Simulation summary

GaZr₂O₈As in I-4 was studied in DFT (r2SCAN), where its volume of the unit cell equals 253.4 Å³ and its number of formula units Z equals 2. Lu₈O₈STe₃ in P4/mmm was studied in MACE-MPA-0 (machine-learned potential), where its cell volume V equals 342.2 Å³ and its number of atoms in the cell equals 20. Nb₃B₂ in P4/mbm was studied in PET-OMat-S (machine-learned potential), where its volume of the unit cell equals 128.8 Å³ and its number of atoms in the cell equals 10. Within DFT-PBEsol, Bi2WO6 in Aea2 is found to have a unit-cell volume of 493.7 Å³ and a number of atoms in the cell of 36.